DFT results

Compound, Space group, Method, Electron DOS effective mass [m0], Effective density of states in the conduction band at 300 K [cm⁻³], Energy difference between the first and second conduction bands [eV], Hole eff. mass [m0], m_dh* [m0], Effective valence band density of states (300 K) [cm⁻³]
TlV2SbO8, Pnma, r²SCAN, 6.4, 4e+20, 0.00, 12, 20, 2.2e+21